According to PBEsol+DMFT, MgCaNi₂P₂ (#164) has a γ of 7.236 mJ/(mol K²).
At the PBEsol+DMFT level, a (001)-oriented Ti₅C₄O surface (#71) (7.6 Å thin film) shows a γ of 6.42 mJ/(mol K²).
At the PBEsol+DMFT level, PdSe2 (Pa-3) (at 4 GPa) shows a γ of 5.349 mJ/(mol K²).
When Pd (phase not stated) is measured, the Sommerfeld coefficient is 9.41 mJ/(mol K²) (1.2 to 4.2 K, low-temperature specific heat). At the PBEsol+DMFT level, Pd (Im-3m) shows a γ of 3.567 mJ/(mol K²).
Experimentally, CoSi (B20, P213) has a Sommerfeld coefficient of 1.1 mJ/(mol K²). At the PBEsol+DMFT level, cobalt monosilicide (CoSi) (#194) shows a γ of 2.764 mJ/(mol K²).
According to PBEsol+DMFT, Nb₆SbAl (#200) has a γ of 36.392 mJ/(mol K²).
According to PBEsol+DMFT, Ti₇GaN₂ (#225) has a γ of 44.76 mJ/(mol K²).
According to PBEsol+DMFT, V₂Ta₄C₃N₃ (#156) has a γ of 21.78 mJ/(mol K²).
According to PBEsol+DMFT, vanadium(IV) selenide (VSe2) (#186) (fixed VS₂ cell) has a γ of 8.937 mJ/(mol K²).
At the PBEsol+DMFT level, MgLaNi₂P₂ (#164) shows a γ of 8.358 mJ/(mol K²).
According to PBEsol+DMFT, Co₂Ni₂Ga₃Hg (#69) has a γ of 26.840 mJ/(mol K²).
According to PBEsol+DMFT, Ti₄NbCu₃ (#123) has a γ of 51.944 mJ/(mol K²).
At the PBEsol+DMFT level, Ti₄Nb₄W₄CoCu₃ (#215) shows a γ of 52.05 mJ/(mol K²).
At the PBEsol+DMFT level, a (110)-oriented ScHfCoZn surface (#99) (6.7 Å thin film) shows a γ of 8.580 mJ/(mol K²).
According to PBEsol+DMFT, Sc3NiZn2 (P4/mmm) has a γ of 10.548 mJ/(mol K²).
According to PBEsol+DMFT, FeCo₁₀Ni (#25) (pressurized to 20 GPa) has a γ of 129.6 mJ/(mol K²).
Experiment gives unstrained ScCo2 (Fd-3m) a Sommerfeld coefficient of 18.39 mJ/(mol K²) (zero field, at 0 K, low-temperature heat capacity). At the PBEsol+DMFT level, cubic Laves phase ScCo₂ (fixed UCo₂ cell) shows a γ of 10.500 mJ/(mol K²).
According to PBEsol+DMFT, TaPt₂Ni (#139) has a γ of 4.684 mJ/(mol K²).
At the PBEsol+DMFT level, La2Ni4InSi3 (P-4m2) shows a γ of 18.19 mJ/(mol K²).
According to PBEsol+DMFT, a (101)-oriented TiNb₂Ga₄ surface (#139) (12.6 Å thin film) has a γ of 9.373 mJ/(mol K²).
At the PBEsol+DMFT level, a (112̄0)-oriented Co₂Cu₃Al₂ surface (#160) (5.2 Å thin film) shows a γ of 105.00 mJ/(mol K²).
At the PBEsol+DMFT level, Y₂Ir₂Co (#71) (pressurized to 10 GPa) shows a γ of 37.100 mJ/(mol K²).
At the PBEsol+DMFT level, LaRu₂Al₂B (#123) shows a γ of 6.276 mJ/(mol K²).
According to PBEsol+DMFT, La₃Cr₂N₆ (#139) has a γ of 22.56 mJ/(mol K²).